First-principles data

According to r2SCAN, an orthorhombic NiRhB(0 1 1) slab (space group Pnma, #62) (spin polarization neglected) has a surface energy σ of 2.44 J/m2.